Computed values

When orthorhombic gold(I) sulfate [C222] is calculated with r2SCAN, the Fröhlich coupling constant for electrons is 0.87, the binding energy of the large electron polaron is 40.7 meV, the mode-averaged longitudinal polar-optical phonon energy is 49 meV, the clamped-ion dielectric constant ε_∞ for polaron modeling is 5.27 and the ε_static (polaron model input) is 7.1. We ran r2SCAN on tetragonal LiAgSe [P4/nmm] and found that its Fröhlich coupling constant for electrons is 1.12, its binding energy of the large electron polaron is 22.6 meV, its hole Fröhlich coupling constant α is 1.95, its large hole polaron binding energy is 39.6 meV, its mode-averaged longitudinal polar-optical phonon energy is 20 meV and its clamped-ion dielectric constant ε_∞ for polaron modeling is 6.37. When rhombohedral NaTlO2 [R-3m] is calculated with r2SCAN, the Fröhlich coupling constant for electrons is 1.10, the binding energy of the large electron polaron is 62.8 meV, the hole Fröhlich coupling constant α is 3.29, the large hole polaron binding energy is 193.0 meV and the mode-averaged longitudinal polar-optical phonon energy is 56 meV. We ran r2SCAN+rVV10 on tetragonal Li2CdI4 [I-42m] and found that its Fröhlich coupling constant for electrons is 1.50, its binding energy of the large electron polaron is 37.2 meV, its mode-averaged longitudinal polar-optical phonon energy is 24 meV and its ε_static (polaron model input) is 5.4. We ran r2SCAN+rVV10 on trigonal Be5Sb2Br4 [P31m] and found that its Fröhlich coupling constant for electrons is 0.83, its binding energy of the large electron polaron is 38.3 meV, its mode-averaged longitudinal polar-optical phonon energy is 45 meV and its ε_static (polaron model input) is 7.9. When rhombohedral sodium zinc fluoride [R3c] is calculated with r2SCAN, the Fröhlich coupling constant for electrons is 3.80, the binding energy of the large electron polaron is 199.2 meV, the hole Fröhlich coupling constant α is 8.55, the mode-averaged longitudinal polar-optical phonon energy is 50 meV, the clamped-ion dielectric constant ε_∞ for polaron modeling is 2.16 and the ε_static (polaron model input) is 7.1. We ran r2SCAN on tetragonal calcium chromate [I4_1/amd] and found that its Fröhlich coupling constant for electrons is 3.24, its binding energy of the large electron polaron is 189.3 meV, its hole Fröhlich coupling constant α is 6.32, its mode-averaged longitudinal polar-optical phonon energy is 56 meV, its clamped-ion dielectric constant ε_∞ for polaron modeling is 3.41 and its ε_static (polaron model input) is 8.0. We ran r2SCAN+rVV10 on monoclinic BiNiNbO5 [Pm] and found that its Fröhlich coupling constant for electrons is 1.55, its binding energy of the large electron polaron is 97.2 meV, its ε_static (polaron model input) is 18.7 and its mode-averaged longitudinal polar-optical phonon energy is 60 meV.